Simulation summary

compound & space group & system & method & result \\
\hline
TaSbO4 & P21/c & - & r2SCAN & electronic dielectric constant 4.74; lowest optical phonon frequency at Γ 44 cm⁻¹; highest Γ-point phonon frequency including LO–TO splitting 843 cm⁻¹; mean infrared-active phonon frequency 127 cm⁻¹ \\
Sc$_{2}$Ge$_{2}$S$_{5}$ & P$\bar{3}$m1, #164 & sheet, 2 layers & vdW-DF-cx & cleavage energy E$_{cl}$ 0.36 J/m^2 \\
MgAgAs-type LuAuSn & - & - & optB88-vdW & near-Fermi-level density of states (DOS, window half-width ≈ 0.2 eV) 0.072 states/eV per atom \\
Cd3ZnGe4O12 & R-3 & - & r2SCAN & highest hole effective mass in any crystal direction 9.66 m_e; splitting between the top two valence bands at the VBM 0.06 eV; smallest splitting between the lowest and next conduction bands near the conduction band minimum 0.73 eV; closest approach in energy of the top valence band to the next lower band around the VBM 0.00 eV; splitting between the spin-up and spin-down conduction band minima 0.00 eV; energy separation between the VBM and the opposite-spin valence band edge 0.00 eV \\